Computed values

hybrid DFT (HSE06) predicts that the magnesium cadmium mercury telluride Mg<sub>2</sub>Cd<sub>3</sub>HgTe<sub>6</sub> [P3m1] has a calculated widest DOS gap near the Fermi level E<sub>F</sub> of 1.283 eV and a calculated E<sub>gap</sub> (HOMO-LUMO) of 1.283 eV.